Formula	Space group	Theory	Result
RhPtB	Fdd2	DFT (r2SCAN)	orbital-resolved DOS at E_F for Rh 4d (eV⁻¹ per Rh atom) 0.67; orbital-resolved DOS at E_F for Pt 5d (eV⁻¹ per Pt atom) 0.47; orbital-resolved DOS at E_F for B 2p (eV⁻¹ per B atom) 0.091
SrPd3Bi2	C2/m	DFT (r2SCAN)	orbital-resolved DOS at E_F for Sr 4d (eV⁻¹ per Sr atom) 0.32; orbital-resolved DOS at E_F for Pd 4d (eV⁻¹ per Pd atom) 0.28; orbital-resolved DOS at E_F for Bi 6s (eV⁻¹ per Bi atom) 0.041; orbital-resolved DOS at E_F for Bi 6p (eV⁻¹ per Bi atom) 0.58
orthorhombic Au1 O1 Rb4	Cmcm, no. 63	r²SCAN+rVV10	orbital-resolved DOS at E_F for Au 5d (eV⁻¹ per Au atom) 0.002; orbital-resolved DOS at E_F for O 2p (eV⁻¹ per O atom) 0.057
monoclinic Cu1 Mn1 O6 Pt1	C2/c, no. 15	r²SCAN+U	orbital-resolved DOS at E_F for Cu 3d (eV⁻¹ per Cu atom) 0.19; orbital-resolved DOS at E_F for Mn 3d (eV⁻¹ per Mn atom) 0.11; orbital-resolved DOS at E_F for Pt 5d (eV⁻¹ per Pt atom) 0.35; orbital-resolved DOS at E_F for O 2p (eV⁻¹ per O atom) 0.26
TiRhSn	P63/mmc	DFT (r2SCAN)	orbital-resolved DOS at E_F for Ti 3d (eV⁻¹ per Ti atom) 0.80; orbital-resolved DOS at E_F for Rh 4d (eV⁻¹ per Rh atom) 0.36; orbital-resolved DOS at E_F for Sn 5s (eV⁻¹ per Sn atom) 0.019; orbital-resolved DOS at E_F for Sn 5p (eV⁻¹ per Sn atom) 0.19
tetragonal As2 Ir2 La1	P4/nmm, no. 129	DFT (r2SCAN)	orbital-resolved DOS at E_F for La 5d (eV⁻¹ per La atom) 0.46; orbital-resolved DOS at E_F for La 4f (eV⁻¹ per La atom) 0.11; orbital-resolved DOS at E_F for Ir 5d (eV⁻¹ per Ir atom) 0.47; orbital-resolved DOS at E_F for As 4s (eV⁻¹ per As atom) 0.046; orbital-resolved DOS at E_F for As 4p (eV⁻¹ per As atom) 0.26
Ti5AgZn6	Immm	DFT (r2SCAN)	orbital-resolved DOS at E_F for Ti 3d (eV⁻¹ per Ti atom) 0.96; orbital-resolved DOS at E_F for Ag 4d (eV⁻¹ per Ag atom) 0.085; orbital-resolved DOS at E_F for Zn 3d (eV⁻¹ per Zn atom) 0.014
monoclinic Cr1 Se5 V1	P2₁/m, no. 11	r²SCAN+rVV10	orbital-resolved DOS at E_F for Cr 3d (eV⁻¹ per Cr atom) 0.23; orbital-resolved DOS at E_F for V 3d (eV⁻¹ per V atom) 0.70; orbital-resolved DOS at E_F for Se 4p (eV⁻¹ per Se atom) 0.20